First-principles data

At the r2SCAN meta-GGA level, SrPtO3 in Cmcm shows a computed direct band gap with SOC of 1.48 eV.

At the DFT-LDA level, SrCa2Zn in P4/mmm shows a density of electronic states g(E) within roughly 0.2 eV on either side of the Fermi level of 0.940 states/eV per atom and a Fermi velocity averaged over the Fermi surface of 3.324 10⁵ m/s.

According to r²SCAN+U, CaFeV(P2O7)2 in P1 has a shear modulus of 36.9 GPa, a Young modulus of 91.7 GPa, a Poisson ratio of 0.24, a theoretical density of 3.01 g/cm³, a bulk modulus of elasticity of 50.8 GPa and an elastic anisotropy (universal index) of 2.0.

At the r²SCAN+U+rVV10 level, AgPbMnBr6 in P312 shows an average volume per atom of 29.6 Å^3/atom.

According to r²SCAN with HSE06 band edges, Cr_Ge in Ag2HgGeS4 in I-42m has a (0/1+) level relative to the valence band maximum of 0.41 eV and a donor ionization energy (0/1+) of 0.82 eV.

At the r2SCAN meta-GGA level, Co3RuGa4 in Pmmm shows a largest sphere-integrated spin magnetic moment of 0.90 μB.

According to r2SCAN meta-GGA, Fr3NbF8 in I-42m has a computed E_gap of 4.60 eV.

According to r2SCAN meta-GGA, Sr2PdCuAl4 in Amm2 has a stiffness matrix element C11 of 115 GPa, a stiffness matrix element C12 of 40.1 GPa, a stiffness matrix element C13 of 27.1 GPa, a stiffness matrix element C22 of 132 GPa, a stiffness matrix element C23 of 27.4 GPa and a stiffness matrix element C33 of 78.3 GPa.

According to WC, In2Al2P3Sb in Cm has a computed E_gap of 0.38 eV.

According to HSE06 with spin–orbit coupling, Ruddlesden-Popper Ba3Zr2S7 in I4/mmm has an intrinsic Seebeck coefficient along the a axis at 600 K of -911 μV/K, an intrinsic Seebeck coefficient along the a axis at 900 K of -608 μV/K, a Seebeck coefficient S_c of the undoped material at 600 K of 1259 μV/K and a Seebeck coefficient S_c of the undoped material at 900 K of 921 μV/K.

At the r2SCAN meta-GGA level, MgPd2Zn2Ga2 in R-3m shows a L* of 84, a colour parameter a* of -1, a b* of 4 and a C* of 4.

At the r2SCAN meta-GGA level, Sc2NiAl8 in P4/mmm shows a DOS(E_F) of 0.28 per eV per atom.

At the r²SCAN shifted to the HSE06 gap level, cadmium sulfite in R-3 shows a n(0) of 1.79, a high-frequency dielectric constant of 3.21, a refractive index n (λ = 589 nm) of 1.82, an optical anisotropy Δn in the long-wavelength limit of 0.002, a birefringence (λ = 589 nm) of 0.002 and an Abbe number of 39.

According to r²SCAN with HSE06 band edges, crystalline Hf3TaN4 on amorphous ZrO2 with 2 O/nm² between them (remark: a learned potential made the glass; doubtful) has a p-type Schottky barrier of 4.149 eV.

At the r2SCAN meta-GGA level, Li2PmNpO6 in R-3 shows a nearest-neighbour bond length d(Li–O) of 1.97 Å, a nearest-neighbour bond length d(Np–O) of 2.01 Å and a nearest-neighbour bond length d(Pm–O) of 2.36 Å.

At the r2SCAN meta-GGA level, B2 FeCo shows an enthalpy of formation of -0.22 eV per atom.